DFT results

Fe4As5O13 (P-1); r2SCAN (remark: not the ground state); magnetic moment: 0.86 μB per atom
OsAl (Pm-3m); r2SCAN+rVV10; magnetic moment: 0.00 μB per atom
PbCd2Zn4In8Se20 (P1, #1); r2SCAN+rVV10; magnetic moment: 0.00 μB per atom
Fe2CrBr8 (Cm, #8); r2SCAN+U+rVV10; magnetic moment: 0.00 μB per atom
Sc2MnIr5B2 (P4/mbm, #127); r2SCAN; magnetic moment: 0.00 μB per atom; vs experimental value: saturation moment per atom = 0.12 μB (approximate)
NbGe (P213); r2SCAN; magnetic moment: 0.00 μB per atom
RbLiO (Pnma, #62); r2SCAN; magnetic moment: 0.00 μB per atom
Cs2BeCrS4 (Fddd, #70); r2SCAN+rVV10; magnetic moment: 0.00 μB per atom